DFT results

When BaLaAl (Cmcm) is calculated with DFT (PBE), the unit cell volume (Z = 4) is 485.0 Å³ and the volume per atom is 40.42 Å³. We ran DFT (r2SCAN) on MgZn8 (I4/mmm, #139) and found that its unit cell volume is 268.0 Å³, its number of atoms in the cell is 18 and its volume per atom is 14.89 Å³. When Cr7Sn (Pm-3, #200) is calculated with DFT (r2SCAN), the unit cell volume (8 atoms) is 101.0 Å³ and the volume per atom is 12.62 Å³. When ScFe10Si2 (Immm, #71) is calculated with DFT (r2SCAN), the unit cell volume is 324.7 Å³ and the number of formula units Z is 2. We ran AM05 on chalcopyrite AGS and found that its unit cell volume (16 atoms) is 338.2 Å³. We ran PET-OMat-S (machine-learned potential) on half-Heusler YbPtSb and found that its unit cell volume is 281.1 Å³ and its number of atoms in the cell is 12. When ZrV2O6H2 (P-3m1, #164) is calculated with PBE+D3(BJ), the unit cell volume (Z = 1) is 161.0 Å³. We ran DFT (PBEsol) on Pb2ZnSe3 (P3m1) and found that its unit cell volume (Z = 2) is 376.0 Å³. We ran DFT (PBEsol) on GaMo2O6 (P42/mnm, #136) and found that its unit cell volume is 189.4 Å³ and its number of atoms in the cell is 18. When MnFe3 (Pmma, #51) is calculated with DFT (r2SCAN) (remark: doubtful), the unit cell volume (8 atoms) is 100.7 Å³. When CsPtUTe3 (Cmcm, #63) is calculated with r²SCAN+rVV10, the unit cell volume (24 atoms) is 805.4 Å³ and the volume per atom is 33.56 Å³. When La6Sn3O2 (I4/mmm, #139) is calculated with DFT (r2SCAN), the unit cell volume is 643.9 Å³ and the number of atoms in the cell is 22. We ran DFT (PBEsol) on Cd4MnPd5 (P4/mmm) (remark: not the ground state) and found that its unit cell volume (Z = 1) is 160.5 Å³. We ran hybrid DFT (HSE06) on SrRuIrSe6 (P312) and found that its unit cell volume (Z = 1) is 203.1 Å³ and its volume per atom is 22.56 Å³. When Ce2Ru2Tl (Cmmm, #65) is calculated with DFT (r2SCAN), the unit cell volume (Z = 2) is 224.3 Å³. We ran PET-MAD-S 1.6 (machine-learned potential) on MoVN2 (P-6, #174) and found that its unit cell volume is 111.9 Å³ and its number of formula units Z is 3. We ran DFT (r2SCAN) on CaBiTe2 (P4/mmm) and found that its unit cell volume (Z = 1) is 134.1 Å³ and its volume per atom is 33.52 Å³. When SnP2O3Cl8 (P-1) is calculated with r²SCAN+rVV10, the unit cell volume is 647.6 Å³, the number of formula units Z is 2 and the volume per atom is 23.13 Å³. We ran DFT (r2SCAN) on NiThN2 (I4/mcm, #140) and found that its unit cell volume is 204.8 Å³ and its number of formula units Z is 4. When CaPbSeS (P4mm) is calculated with DFT (r2SCAN), the unit cell volume is 212.4 Å³, the number of atoms in the cell is 8 and the volume per atom is 26.55 Å³. When Al4Te3SBr4 (P1) is calculated with r²SCAN+rVV10, the unit cell volume (12 atoms) is 379.7 Å³. When InGa2Al3Sb6 (P3m1, #156) is calculated with HSEsol, the unit cell volume is 352.5 Å³ and the number of atoms in the cell is 12. We ran DFT (r2SCAN) on Be2SiSe4 (I-4, #82) and found that its unit cell volume is 281.0 Å³ and its number of atoms in the cell is 14. We ran DFT (PBE) on B2 TiRu and found that its unit cell volume is 29.24 Å³ and its number of formula units Z is 1. When In2Ga3As4Sb (Cm, #8) is calculated with hybrid DFT (HSE06), the unit cell volume (20 atoms) is 524.0 Å³. We ran DFT (r2SCAN) on RuIrGa2 (Fm-3m, #225) and found that its unit cell volume (16 atoms) is 217.4 Å³. When CaZn3S2Se2 (R3m) is calculated with DFT (LDA), the unit cell volume (hexagonal axes) is 538.4 Å³ and the number of formula units Z is 3. We ran r²SCANh on Mg3ZnS4 (Pmn21, #31) and found that its unit cell volume (16 atoms) is 350.2 Å³. We ran DFT (r2SCAN) on MgZnTa2Nb2O12 (Cm, #8) and found that its unit cell volume is 412.6 Å³ and its number of atoms in the cell is 36. We ran DFT (r2SCAN) on Li4ZnSi (P-3m1, #164) and found that its unit cell volume (Z = 2) is 172.2 Å³. We ran DFT (r2SCAN) on HfZrTiS6 (P3m1, #156) and found that its unit cell volume (Z = 1) is 166.1 Å³. We ran DFT (r2SCAN) on MgZn2Te3 (Imm2, #44) and found that its unit cell volume is 362.8 Å³ and its number of formula units Z is 2.